Simulation summary

scandium gallium aluminum nitride (Sc₂GaAlN₄) in P3m1, trigonal was studied in CHGNet 0.3.0 (machine-learned potential), where its cell volume V equals 204.9 Å³ and its number of formula units Z equals 2.

Within DFT (r2SCAN), Ti4NbIn3 in I4/mmm is found to have a cell volume (16 atoms) of 295.0 Å³.

Mn4Si7 in P-4c2 was studied in hybrid DFT (HSE06), where its cell volume equals 544.7 Å³ and its number of atoms in the cell equals 44.

indium gallium arsenide (In₂GaAs₃) in Imm2, orthorhombic was studied in rev-vdW-DF2, where its cell volume V equals 331.8 Å³ and its number of atoms in the cell equals 12.

Within DFT (r2SCAN), Co4Zn2N in Cmmm is found to have a conventional cell volume (Z = 2) of 149.7 Å³.

rubidium chromium selenide (RbCrSe₂) in R3̄m, rhombohedral was studied in DFT (PBEsol), where its volume of the conventional unit cell (hexagonal axes) equals 285.8 Å³ and its number of atoms in the cell equals 12.

Within HSEsol, the La-Y compound LaY₃ in P6̄m2, hexagonal is found to have a unit cell volume (Z = 1) of 135.2 Å³.

sodium thallium sulfide (NaTl₃S₄) in I422, tetragonal was studied in DFT (r2SCAN), where its unit-cell volume equals 402.7 Å³ and its number of atoms in the cell equals 16.